Calculated properties

triclinic Sr$_2$TiWO$_6$ (P-1); r²SCAN+U; elastic constant (C44): 23.7 GPa; elastic constant (C55): 19.9 GPa; elastic constant (C66): 126 GPa; elastic constant (C14): 6.2 GPa; elastic constant (C15): 9.2 GPa; elastic constant (C16): -1.4 GPa
orthorhombic HfTi$_3$Ru$_4$ (Pmmm); r²SCAN; elastic constant (C11): 433 GPa; elastic constant (C12): 116 GPa; elastic constant (C13): 117 GPa; elastic constant (C22): 367 GPa; elastic constant (C23): 183 GPa; elastic constant (C33): 366 GPa
tetragonal Ba$_7$Bi$_2$AsO$_2$ (I4/mmm); r²SCAN+rVV10; elastic constant (C11): 72.7 GPa; elastic constant (C12): 25.7 GPa; elastic constant (C13): 24.7 GPa; elastic constant (C33): 55.5 GPa; elastic constant (C44): 17.0 GPa; elastic constant (C66): 22.4 GPa
Sr2PdSn2O8 (C2/m); r²SCAN; elastic constant (C11): 158 GPa; elastic constant (C12): 67.8 GPa; elastic constant (C13): 76.9 GPa; elastic constant (C22): 218 GPa; elastic constant (C23): 98.7 GPa; elastic constant (C33): 176 GPa
LaZrIn6 (P4/mmm); r²SCAN; elastic constant (C11): 103 GPa; elastic constant (C12): 48.0 GPa; elastic constant (C13): 46.8 GPa; elastic constant (C33): 104 GPa; elastic constant (C44): 30.7 GPa; elastic constant (C66): 27.4 GPa
hexagonal Hf$_3$Nb$_2$Ge$_3$ (P6$_3$/mcm); r²SCAN; elastic constant (C11): 264 GPa; elastic constant (C12): 154 GPa; elastic constant (C13): 57.9 GPa; elastic constant (C33): 346 GPa; elastic constant (C44): 63.7 GPa
monoclinic CsBa$_2$SnS$_4$Cl (P2$_1$/c); r²SCAN+rVV10; elastic constant (C11): 63.3 GPa; elastic constant (C12): 26.9 GPa; elastic constant (C13): 21.8 GPa; elastic constant (C22): 52.5 GPa; elastic constant (C23): 20.5 GPa; elastic constant (C33): 48.4 GPa
Ag4Zn4Ga (I4/mmm); r²SCAN; elastic constant (C11): 131 GPa; elastic constant (C12): 68.8 GPa; elastic constant (C13): 92.2 GPa; elastic constant (C33): 104 GPa; elastic constant (C44): 43.9 GPa; elastic constant (C66): 22.1 GPa
Hf3MoB4 (Pm); r²SCAN; elastic constant (C44): 223 GPa; elastic constant (C55): 174 GPa; elastic constant (C66): 190 GPa; elastic constant (C15): 18.5 GPa; elastic constant (C25): -12.0 GPa; elastic constant (C35): 5.0 GPa
tetragonal Sr$_2$RhO$_4$ (I4/mmm); r²SCAN; elastic constant (C11): 248 GPa; elastic constant (C12): 117 GPa; elastic constant (C13): 70.6 GPa; elastic constant (C33): 257 GPa; elastic constant (C44): 64.4 GPa; elastic constant (C66): 59.3 GPa
orthorhombic BaS$_3$ (P2$_1$2$_1$2); r²SCAN+rVV10; elastic constant (C11): 65.2 GPa; elastic constant (C12): 19.2 GPa; elastic constant (C13): 16.2 GPa; elastic constant (C22): 73.9 GPa; elastic constant (C23): 16.9 GPa; elastic constant (C33): 75.2 GPa
orthorhombic CaAu$_2$SnS$_4$ (I222); r²SCAN+rVV10 (remark: elastically unstable); elastic constant (C11): 69.2 GPa; elastic constant (C12): 12.1 GPa; elastic constant (C13): 29.1 GPa; elastic constant (C22): 60.1 GPa; elastic constant (C23): 14.3 GPa; elastic constant (C33): 33.1 GPa